zinc-blende CdS (F-43m), uniaxially strained by +0.8% along [111]
functional: HSE06 hybrid DFT
computed band gap: 1.78 eV
observed: unstrained CdS (sphalerite, F-43m): band gap 2.42 eV (298 K)

MnSi(BO3)2 (R-3)
functional: r2SCAN+U
hole mass (in the ab plane): 4.3 m_e
hole mass (along c): 10 m_e

(MgxMn1−x)2Si (x = 0.881) (Fm-3m), chemically disordered alloy
functional: r2SCAN meta-GGA
mixing energy: 21.0 meV/atom
interaction parameter: 0.300 eV per shared site
density: 2.24 g/cm³
volume above Vegard's law: 0.5 %

ScPt2Au (I-4m2)
functional: r2SCAN meta-GGA
volume: 16.5 Å³/atom

CrFe14Si (Cmmm)
functional: r2SCAN meta-GGA
states at the Fermi level per eV per atom of its element (Cr 3d): 1.04
states at the Fermi level per eV per atom of its element (Fe 3d): 0.47
states at the Fermi level per eV per atom of its element (Si 3p): 0.29

Pt2La5O12 (C2/m), (100) face, outermost layer 2 La, subsurface 2 O
functional: r2SCAN meta-GGA
tensile surface stress averaged over directions: 0.5 N/m

V4Cr3Co (Pmmm)
functional: r2SCAN meta-GGA
elastic constant (C44): 127 GPa
elastic constant (C55): 69.9 GPa
elastic constant (C66): 60.7 GPa

BeZnTe2 (Pmc2_1)
functional: r2SCAN+rVV10 and r2SCAN
strongest infrared line: 404 cm-1
strongest infrared line's intensity: 295 km/mol
total infrared intensity: 1009 km/mol
highest polar longitudinal frequency: 485 cm-1

Na4TlRh3O8 (R-3m)
functional: r2SCAN meta-GGA
volume: 11.4 Å³/atom

Co2WNbTa2Ti2 (P-4m2), 1/1 superlattice
functional: DFT (PBEsol)
volume: 14.8 Å³/atom

Ba2ZnP2 (Ibam)
functional: r2SCAN+rVV10
energy of formation: -1.11 eV/atom

A-type La2O3, Si_La–O_i
functional: HSE06 hybrid DFT
remark: the host may rearrange around Si_La–O_i(-3)
metastable transition level above valence band (-2/-3): 4.43 eV
metastable transition level below conduction band (-2/-3): 0.88 eV

GaSc2F9 (P-3m1), holes
functional: HSE06 + SOC
Seebeck coefficient at 300 K (doping 1e+18 per cm³): 812 μV/K
Seebeck coefficient at 300 K (doping 1e+19 per cm³): 614 μV/K
Seebeck coefficient at 300 K (doping 1e+20 per cm³): 415 μV/K
Seebeck coefficient at 300 K (doping 1e+21 per cm³): 218 μV/K

Sn3AuSb (P2_1/c), (010) face, film thickness 6.7 Å
functional: rev-vdW-DF2
remark: doubtful: it includes the strain energy of another functional's geometry
surface energy: 0.45 J/m2

FeSi2 (Cmce)
functional: r2SCAN + SOC
remark: The undoped crystal's own electrons and holes change the coefficient by 10 μV/K or more up to 10¹⁹ per cm³ at 900 K, and the second set's often at heavier doping and lower temperature too. Those values hang on the gap, and on giving electrons and holes the same relaxation time. HSE06 gives these bands a gap of 1.60 eV
undoped conductivity over relaxation time (a, 600 K): 0.0011 ×10¹⁸ per Ω m s
undoped conductivity over relaxation time (a, 900 K): 0.034 ×10¹⁸ per Ω m s
undoped conductivity over relaxation time (b, 600 K): 0.0014 ×10¹⁸ per Ω m s
undoped conductivity over relaxation time (b, 900 K): 0.050 ×10¹⁸ per Ω m s
undoped conductivity over relaxation time (c, 600 K): 0.00095 ×10¹⁸ per Ω m s
undoped conductivity over relaxation time (c, 900 K): 0.032 ×10¹⁸ per Ω m s

MgGe3Br8 (R-3m)
functional: r2SCAN+rVV10 shifted to the HSE06 gap
refractive index at long wavelengths: 2.29
electronic permittivity: 5.23
refractive index at 589 nm: 2.42
birefringence at long wavelengths: 0.096
birefringence at 589 nm: 0.115
Abbe number: 13

AlIn4CuSe8 (P-42m)
functional: HISS+SOC
mean electron mass: 0.17 m_e

PdSrTeO6 (P312), negative charge carriers (e⁻)
functional: HSE06 + SOC
Seebeck coefficient at 900 K (doping 1e+18 per cm³): -806 μV/K
Seebeck coefficient at 900 K (doping 1e+19 per cm³): -608 μV/K
Seebeck coefficient at 900 K (doping 1e+20 per cm³): -410 μV/K
Seebeck coefficient at 900 K (doping 1e+21 per cm³): -212 μV/K

RbTl2GeS3 (C2/m)
functional: r2SCAN+rVV10
energy above hull: 16 meV/atom
cohesive energy: 3.40 eV/atom
density: 5.48 g/cm³
formation energy with spin-orbit coupling: -0.673 eV/atom

Cu7Si (Fm-3m), As_Si center, sublattice concentration 1/4
functional: PET-OMAD-S (machine-learned potential)
substitution energy: 0.72 eV

BaMnB2O5 (P21/c), at 300 K
functional: r2SCAN+U
frequency below which heat is carried in 100 nm grains (50%): 52 cm-1
frequency below which heat is carried in 100 nm grains (90%): 153 cm-1

Ba2NiCoN2 (C2/m)
functional: r2SCAN meta-GGA
bulk modulus: 53 GPa

MnV3P4O16 (Pm)
functional: r2SCAN meta-GGA
magnetisation: 0.42 T
spin polarisation at Fermi level: 100 %

C7H8O2Te (P-1)
functional: r2SCAN+D3(BJ)
mean electron mass: 2.29 m_e

PaCuRbS3 (Cmcm)
functional: r2SCAN+rVV10
computed least direct gap: 0.71 eV
computed band gap with spin-orbit coupling: 0.56 eV

Ni4RuGa5 (P4/mmm)
functional: r2SCAN meta-GGA
unscreened plasma energy of free electrons: 5.46 eV
least unscreened plasma energy over polarisations: 3.94 eV
lowest plasmon: 19.15 eV
plasmonic quality −ε1/ε2 at 633 nm: 0.05
sunlight absorbed by an opaque piece: 41 %
daylight through a 10 nm film: 35 %

MoNiSi2 (P4/nmm)
functional: PET-OMat-S (machine-learned potential)
volume: 13.2 Å³/atom

AlSr3P3 (Cmce), T/K = 600
functional: r2SCAN+rVV10
lattice thermal conductivity within one 100 nm grain (a): 1.0 W/(m K)
lattice thermal conductivity within one 100 nm grain (b): 0.95 W/(m K)
lattice thermal conductivity within one 100 nm grain (c): 1.1 W/(m K)

Cu3Ni2La2 (C2/m)
functional: r2SCAN meta-GGA
quadrupole coupling size (Ni): 30.0 MHz
highest NQR line (Ni): 15.0 MHz

In3Ga4P6As (R3m)
functional: MACE-MPA-0+D3(BJ) (machine-learned potential)
volume: 23.0 Å³/atom

zinc-blende ScP
functional: HSEsol
computed band gap: 2.33 eV
observed: ScP (Fm-3m): band gap 1.1 eV

Sn3GeSe4 (Pm), I on Se's site, site 1a at 0.4 0 0.25
functional: HSE06 hybrid DFT
transition level above valence band (+1/0): 0.95 eV
transition level below conduction band (+1/0): 0.00 eV